Rb2NbO2(AsO4) in No. 20 was studied in r²SCAN, where its M_tot equals 0.00 μB per formula unit.
FeInF6 in No. 166 was studied in HISS (remark: not the ground state), where its M_tot equals 5.00 μB per formula unit.
YScSi in No. 139 was studied in r²SCAN, where its M_tot equals 0.83 μB per formula unit.
Sr3Pb2Mn5O15 in R-3m was studied in r2SCAN+U, where its M_tot equals 0.00 μB per formula unit.
Within r²SCAN, Nb3Se4 in No. 176 is found to have a M_tot of 0.00 μB per formula unit.
Within r²SCAN, cuprostibite (Cu2Sb) is found to have a M_tot of 0.00 μB per formula unit.
Re4Te3Se5 in No. 1 was studied in r2SCAN+rVV10, where its M_tot equals 0.00 μB per formula unit.
Within r2SCAN+U, TiV4O12 in No. 148 is found to have a M_tot of 0.00 μB per formula unit.
Within WC, antiperovskite Mn3GaC (remark: other calculations of this phase find no net moment) is found to have a M_tot of 3.82 μB per formula unit.
M-type LuTaO4 in C2/c was studied in r²SCAN, where its M_tot equals 0.00 μB per formula unit.
Ni2Mn5O12 in R-3 was studied in PBE, where its M_tot equals 5.00 μB per formula unit.
Within rev-vdW-DF2, Fe3Co5Pt8 in No. 38 (remark: another spin order may be lower) is found to have a M_tot of 20.33 μB per formula unit.
CsFe2As2 in I4/mmm was studied in PBEsol (remark: other calculations of this phase find no net moment), where its M_tot equals 1.62 μB per formula unit.
Within r²SCAN, LiMg2Al2PTe4 in No. 9 is found to have a M_tot of 0.00 μB per formula unit.
Within r²SCAN, ThSi in No. 62 is found to have a M_tot of 0.00 μB per formula unit.
Within r2SCAN+U+rVV10, FrMoBr6 in C2/c is found to have a M_tot of 1.00 μB per formula unit.